K$_{2}$VCl$_{3}$F (Immm) / r2SCAN+D3(BJ)-ATM (remark: not the ground state) / volume of the conventional unit cell: 322.3 Å³ / number of atoms in the cell: 14 / volume per atom: 23.02 Å³
TaVPt2Al2 (P-4m2) / SCAN / volume of the conventional unit cell (6 atoms): 102.8 Å³
YCoAlGa (Cmc2$_{1}$) / DFT-HSE06 / volume of the conventional unit cell (16 atoms): 276.6 Å³ / volume per atom: 17.29 Å³
CdZn$_{2}$O$_{3}$ (Cmc2$_{1}$) / PET-MAD-S 1.6 (machine-learned potential) / volume of the conventional unit cell (Z = 4): 314.4 Å³ / volume per atom: 13.10 Å³
La$_{4}$SSe$_{5}$ (Immm) / DFT-r2SCAN / volume of the conventional unit cell: 630.6 Å³ / number of formula units Z: 2
NbIr$_{2}$Al (Fm$\bar{3}$m) / DFT-PBEsol / volume of the conventional unit cell: 240.7 Å³ / number of atoms in the cell: 16
Rh$_{5}$AgIn$_{4}$ (P4/mmm) / MACE-MPA-0 (machine-learned potential) / volume of the conventional unit cell: 168.6 Å³ / number of atoms in the cell: 10 / volume per atom: 16.86 Å³
Mn2NiSn3 (Cmmm) / DFT-r2SCAN / volume of the conventional unit cell: 229.1 Å³ / number of atoms in the cell: 12 / volume per atom: 19.09 Å³
cubic rubidium calcium trifluoride / B3LYP / volume of the conventional unit cell (5 atoms): 91.55 Å³
Fe$_{3}$Co$_{2}$Ni (P4/mmm) / SevenNet-l3i5 (machine-learned potential) (remark: doubtful: it relaxed to a cell whose proportions differ from the given one's by over 8%) / volume of the conventional unit cell: 68.84 Å³ / number of formula units Z: 1 / volume per atom: 11.47 Å³
WMoSSe$_{2}$Te (P3m1) / BEEF-vdW / volume of the conventional unit cell: 271.1 Å³ / number of atoms in the cell: 12 / volume per atom: 22.59 Å³
Zr$_{2}$MoRu$_{3}$Si$_{3}$ (Amm2) / PET-OMAD-S (machine-learned potential) / volume of the conventional unit cell (Z = 2): 268.6 Å³
TiNbSb (P4/nmm) / MS0 / volume of the conventional unit cell (Z = 2): 110.6 Å³
GeI$_{2}$ (germanium(II) iodide) (R$\bar{3}$m) / DFT (LDA) / volume of the conventional unit cell (hexagonal axes, 9 atoms): 300.0 Å³ / volume per atom: 33.33 Å³
Tm(OH)$_{2}$Br (P2$_{1}$/m) / r2SCAN+rVV10 / volume of the conventional unit cell: 145.0 Å³ / number of atoms in the cell: 12
NbPd2Te3 (P21/m) / optB86b-vdW / volume of the conventional unit cell (Z = 2): 291.8 Å³ / volume per atom: 24.32 Å³